Calculated properties

Crystal & Symmetry & Functional & Result \\
\hline
Zr3Pd2Cu & P4/mmm & r2SCAN & size of the Cu NMR quadrupolar coupling C_Q 8.59 MHz; highest-frequency Cu NQR line 4.30 MHz \\
CsLiZrS3 & Cmcm & r2SCAN & size of the Li NMR quadrupolar coupling C_Q 0.028 MHz; highest-frequency Li NQR line 0.015 MHz; electric field gradient (EFG) V_zz at zirconium nuclei 2.99 ×10²¹ V/m²; Zr-site field-gradient asymmetry parameter 0.64; size of the Zr NMR quadrupolar coupling C_Q 12.7 MHz; highest-frequency Zr NQR line 3.58 MHz \\
HfAl2Ge & I4/mmm & r2SCAN & size of the Al NMR quadrupolar coupling C_Q 1.50 MHz; highest-frequency Al NQR line 0.451 MHz; electric field gradient (EFG) V_zz at germanium nuclei 17.3 ×10²¹ V/m²; Ge-site field-gradient asymmetry parameter 0.00; size of the Ge NMR quadrupolar coupling C_Q 81.8 MHz; highest-frequency Ge NQR line 13.6 MHz \\
CaSc2Pd2 & P4/mbm & r2SCAN & size of the Sc NMR quadrupolar coupling C_Q 14.1 MHz; highest-frequency Sc NQR line 3.02 MHz; electric field gradient (EFG) V_zz at palladium nuclei 6.16 ×10²¹ V/m²; Pd-site field-gradient asymmetry parameter 0.83; size of the Pd NMR quadrupolar coupling C_Q 98.3 MHz; highest-frequency Pd NQR line 26.7 MHz \\
Sr2CuAgSb2 & P-6m2 & r²SCAN+rVV10 & size of the Cu NMR quadrupolar coupling C_Q 34.5 MHz; highest-frequency Cu NQR line 17.2 MHz; electric field gradient (EFG) V_zz at silver nuclei 19.2 ×10²¹ V/m²; Ag-site field-gradient asymmetry parameter 0.00 \\
MgPtGa & P6_3/mmc & r2SCAN & size of the Ga NMR quadrupolar coupling C_Q 47.1 MHz; highest-frequency Ga NQR line 23.5 MHz \\
VB & I41/amd & r2SCAN & size of the B NMR quadrupolar coupling C_Q 0.131 MHz; highest-frequency B NQR line 0.066 MHz \\
NH4Te2 & I-42m & r²SCAN+rVV10 & size of the H NMR quadrupolar coupling C_Q 0.209 MHz; highest-frequency H NQR line 0.158 MHz; electric field gradient (EFG) V_zz at tellurium nuclei -69.1 ×10²¹ V/m²; Te-site field-gradient asymmetry parameter 0.00 \\
BaCaBi3 & Pnna & r²SCAN+rVV10 & size of the Ca NMR quadrupolar coupling C_Q 1.23 MHz; highest-frequency Ca NQR line 0.258 MHz \\
Zr3Cu2Zn & Cmmm & r2SCAN & size of the Zn NMR quadrupolar coupling C_Q 0.517 MHz; highest-frequency Zn NQR line 0.148 MHz \\
NbRuRhPt & Pmmm & r2SCAN & size of the Ru NMR quadrupolar coupling C_Q 44.0 MHz; highest-frequency Ru NQR line 13.2 MHz; electric field gradient (EFG) V_zz at rhodium nuclei 2.39 ×10²¹ V/m² \\
SrBi2Ta2O9 & Cmc2_1 & r²SCAN+rVV10 & size of the Bi NMR quadrupolar coupling C_Q 454 MHz; highest-frequency Bi NQR line 74.8 MHz; electric field gradient (EFG) V_zz at tantalum nuclei 5.50 ×10²¹ V/m²; Ta-site field-gradient asymmetry parameter 0.87; size of the Ta NMR quadrupolar coupling C_Q 421 MHz; highest-frequency Ta NQR line 83.0 MHz \\
CaMg2Ni & Cmcm & r2SCAN & size of the Mg NMR quadrupolar coupling C_Q 4.68 MHz; highest-frequency Mg NQR line 1.24 MHz; electric field gradient (EFG) V_zz at nickel nuclei -0.83 ×10²¹ V/m²; Ni-site field-gradient asymmetry parameter 0.90; size of the Ni NMR quadrupolar coupling C_Q 3.27 MHz; highest-frequency Ni NQR line 1.84 MHz \\
KLiCN2 & P2/c & r2SCAN & size of the Li NMR quadrupolar coupling C_Q 0.214 MHz; highest-frequency Li NQR line 0.118 MHz; electric field gradient (EFG) V_zz at carbon nuclei -3.96 ×10²¹ V/m²; C-site field-gradient asymmetry parameter 0.08; electric field gradient (EFG) V_zz at nitrogen nuclei 1.69 ×10²¹ V/m²; N-site field-gradient asymmetry parameter 0.13 \\
LaMgMnSnO6 & Pc & r²SCAN+U & size of the La NMR quadrupolar coupling C_Q 72.4 MHz; highest-frequency La NQR line 14.0 MHz; electric field gradient (EFG) V_zz at manganese nuclei 0.97 ×10²¹ V/m²; Mn-site field-gradient asymmetry parameter 0.96; size of the Mn NMR quadrupolar coupling C_Q 7.73 MHz; highest-frequency Mn NQR line 2.06 MHz \\
Ca2TiSn2O8 & C2/m & r2SCAN & size of the Ti NMR quadrupolar coupling C_Q 21.4 MHz; highest-frequency Ti NQR line 4.29 MHz; electric field gradient (EFG) V_zz at tin nuclei 6.83 ×10²¹ V/m²; Sn-site field-gradient asymmetry parameter 0.04 \\